Calculated properties

orthorhombic barium calcium zinc arsenide BaCaZnAs<sub>2</sub> (space group Cmc2<sub>1</sub>) / r²SCAN+rVV10 / root mean square displacement (RMSD) of Zn along the crystallographic a axis at 298 K: 0.094 Å / rms vibrational amplitude of Zn in the b direction at 298 K: 0.102 Å / Zn c-axis RMS displacement at 298 K: 0.122 Å / root mean square displacement (RMSD) of As along the crystallographic a axis at 298 K: 0.083 Å / rms vibrational amplitude of As in the b direction at 298 K: 0.089 Å / As c-axis RMS displacement at 298 K: 0.102 Å
MnFeSbO6 (space group P42nm) / r²SCAN+U / O c-axis RMS displacement at 298 K: 0.061 Å / u<sub>rms</sub> of O perpendicular to c at 298 K: 0.073 Å